| formula | symmetry | system | theory | remark | result |
|---|---|---|---|---|---|
| trigonal Si₃N₄ (101̄0)/tetragonal AgLaOS (001) junction | - | - | r2SCAN+rVV10 | - | work of separation 1.58 J/m²; shortest distance across 2.14 Å; interface dipole 0.211 eV |
| tetragonal Rh₄Fe₃Ti | P4/mmm | - | r2SCAN | - | electrons per atom (filled shells, Ti 3d) 2.8; band centre from the Fermi level (filled shells, Ti 3d) -3.05 eV; electrons per atom (filled shells, Fe 3d) 6.4; band centre from the Fermi level (filled shells, Fe 3d) -4.08 eV; electrons per atom (filled shells, Rh 4d) 8.4; band centre from the Fermi level (filled shells, Rh 4d) -3.47 eV |
| monoclinic C₈H₈BrNO₂ | P2₁ | at 2 GPa | r2SCAN+D3(BJ) | - | longest distance from N to its first shell of neighbours 1.012 Å; change in volume -10.80 % |
| triclinic Al₂ZnSe₃S | P1 | - | r2SCAN | without LO-TO splitting | highest zone-center phonon frequency 417 cm⁻¹ |
| Hf5Ge3 | P63/mcm | at 600 K | r2SCAN | - | cubic forces at classical thermal displacements percent of harmonic 17; four phonon percent of heat carrying phonons scattering 7; tunnelling percent of conductivity 4 |
| monoclinic BiZrSe | C2/m | - | r2SCAN | - | calculated band gap 0.00 eV |
| orthorhombic In₃TlF₁₀ | Pmma | electrons as charge carriers | r2SCAN+SOC | - | highest power factor over relaxation time (300 K) 6.2 ×10¹⁰ W/(m K² s); highest power factor over relaxation time (600 K) 15 ×10¹⁰ W/(m K² s); highest power factor over relaxation time (900 K) 24 ×10¹⁰ W/(m K² s) |
| tetragonal CuPdCo | P4/nmm | - | r2SCAN | - | formation energy -0.02 eV per atom |
| rhombohedral Be₄CaCN₂ | R3̄m | - | r2SCAN | - | volume 8.2 Å³ per atom |
| orthorhombic YLa₂SbO₇ | Imma | - | r2SCAN | - | electron density of states mass 0.55 m_e; effective density of conduction states at 300 K 1e+19 per cm³; distance to the next conduction band 1.33 eV; hole mass 1.5 m_e; hole density of states mass 1.7 m_e; effective density of valence states at 300 K 5.5e+19 per cm³ |
| monoclinic SrCmI₄ | C2/c | - | r2SCAN+rVV10 | - | calculated band gap 0.68 eV |
| Ti₂CCl₂/monolayer MoSi₂N₄ contact | - | - | r2SCAN+rVV10 with HSE06 band edges | this method failed a lab check: a barrier's change between two contacts, against spectra | electron barrier 1.355 eV; hole barrier 1.022 eV |